Computed values

| Crystal | Symmetry | Theory | Result |
|---|---|---|---|
| FePt5 intermetallic | Cmmm, orthorhombic | HSE06 | conventional cell volume 178.4 Å³; number of formula units Z 2 |
| AuSO4 | I-4, tetragonal | r²SCAN | cell volume V 160.6 Å³; number of formula units Z 2; volume per atom 13.38 Å³ |
| Ag | Fm-3m | LDA | cell volume V (4 atoms) 64.05 Å³ |
| Tl2MnSnTe4 | I-42m | r²SCAN | cell volume V (Z = 2) 533.0 Å³ |
| Cd2Ge2As3P | C2, monoclinic | r²SCAN | volume of the unit cell (16 atoms) 392.3 Å³; volume per atom 24.52 Å³ |
| RbNaBi2Ti4O12 | Amm2, orthorhombic | r²SCAN | volume of the unit cell 527.0 Å³; number of formula units Z 2 |
| niobium manganese boride (NbMnB) | P-62m, hexagonal | r²SCAN | cell volume 99.18 Å³; number of formula units Z 3 |
| TlNbOBr4 | P4, tetragonal | r²SCAN | conventional cell volume (7 atoms) 209.7 Å³; volume per atom 29.96 Å³ |
| RhRu6Pt | P-6m2 | PBEsol | cell volume 108.3 Å³; number of formula units Z 1; volume per atom 13.53 Å³ |
| CoRh4Ti5 | P4/mmm | r2SCAN+rVV10 | cell volume V 142.5 Å³; number of formula units Z 1 |
| FeCo2Ni4 intermetallic | Cm, monoclinic | MEAM (force field) | conventional cell volume (Z = 2) 155.7 Å³ |
| Hf4CoGa intermetallic | P4/mcc, tetragonal | PBEsol | unit-cell volume 219.5 Å³; number of formula units Z 2 |
| TaAgCu2 | Fm-3m | r²SCAN | unit cell volume (16 atoms) 227.8 Å³; volume per atom 14.24 Å³ |
| In3Ga3P4As2 | P3m1 | r²SCAN | volume of the unit cell (12 atoms) 285.9 Å³; volume per atom 23.82 Å³ |
| strontium lead oxide (SrPbO2) | Pmc2_1, orthorhombic | LDA | unit-cell volume (Z = 2) 134.1 Å³ |
| CsTaN2O8 | C2/m, monoclinic | SevenNet-l3i5+D3(BJ) (machine-learned potential) | volume of the conventional unit cell (24 atoms) 343.1 Å³ |
| Ir4SiGe | Pmn21 | PBEsol | unit cell volume 165.2 Å³; number of formula units Z 2; volume per atom 13.77 Å³ |
| gadolinium iridium carbide (GdIrC2) | Pnma, orthorhombic | PBE+U | conventional cell volume (Z = 4) 202.2 Å³ |
| ε-ZrH2 | I4/mmm, tetragonal | PET-OMAD-S (machine-learned potential) | unit cell volume 53.58 Å³; number of atoms in the cell 6 |
| rock-salt NbC | Fm-3m, cubic | PBE | unit cell volume (Z = 4) 89.81 Å³ |
| Ag2CO3 | C2/m | PBE | cell volume (24 atoms) 336.5 Å³ |
| Fe3Pd5Ag2 intermetallic | C2/m, monoclinic | PBE | cell volume V 300.0 Å³; number of atoms in the cell 20; volume per atom 15.00 Å³ |
| Ga3MoO6 | Cm | r2SCAN+U | unit-cell volume (Z = 2) 225.0 Å³; volume per atom 11.25 Å³ |
| TiCoRhGa intermetallic | F-43m, cubic | r²SCAN | unit cell volume (Z = 4) 213.0 Å³; volume per atom 13.31 Å³ |